* ordered ZnTe0.25Se0.75 in I-42m, no. 121, bands: hse06, direction: fastest, kelvin: 300, field: 100, length: 50: ensemble Monte Carlo (on r2SCAN's valleys corrected by HSE06) mean velocity of electrons over their first 50 nm at 100 kV/cm 3.47 10⁷ cm/s, electron mobility along the field by Monte Carlo 950 cm²/(V s)